r2SCAN+SOC predicts that tetragonal ScSnTe [P4/nmm] (under an applied pressure of 4 GPa) has a DOS within ~0.2 eV of E$_{F}$ of 0.453 states/eV per atom. rMS-RPBEl gives Pd2NiSn4 [R-3m] a DOS within ~0.2 eV of E$_{F}$ of 0.365 states/eV per atom. TASK predicts that cubic CaPtP (0 0 1) [P2$_{1}$3] (film 9.3 angstroms in thickness) has a DOS within ~0.2 eV of E$_{F}$ of 0.315 states/eV per atom. r²SCAN predicts that Rh8Cu [I4/mmm] (at 16 GPa) has a DOS within ~0.2 eV of E$_{F}$ of 1.515 states/eV per atom.